r²SCAN run on SrCoMnN2 (C2/m) finished: volume of the conventional unit cell (Z = 4) = 313.6 Å³, volume per atom = 15.68 Å³
MACE-MPA-0 (machine-learned potential) run on CoRuPt2Ni6Al6 (Imm2, #44) finished: unit cell volume = 401.8 Å³, number of atoms in the cell = 32, volume per atom = 12.56 Å³
HSE run on Ti2SiC (P4/mmm, #123) finished: unit-cell volume = 52.30 Å³, number of atoms in the cell = 4
rSCAN run on NaMgAs (F-43m, #216) finished: unit cell volume (Z = 4) = 275.2 Å³
GGA-PBEsol run on Al6PSb3As2 (Pm, #6) finished: cell volume V (12 atoms) = 306.1 Å³
r²SCAN run on BaN3Br (P2_1/m, #11) finished: cell volume = 207.0 Å³, number of atoms in the cell = 10
GGA-PBEsol run on ScCl3 (Pm-3m, #221) finished: unit cell volume = 119.2 Å³, number of atoms in the cell = 4
GGA-PBE run on Fe3AlO6 (R3) finished: cell volume V (hexagonal axes, Z = 3) = 294.0 Å³, volume per atom = 9.800 Å³